{"formula": "NaLi3(SO4)2", "sg": "P-3", "xc": "r2SCAN, harmonic, at constant volume", "molar heat capacity at constant volume at 298 K (harmonic, r²SCAN) [J/(mol K)]": 234}
{"formula": "cubic ThSe (thorium monoselenide)", "sg": "Pm-3m", "xc": "r2SCAN, harmonic, at constant volume", "molar heat capacity at constant volume at 298 K (harmonic, r²SCAN) [J/(mol K)]": 48.6}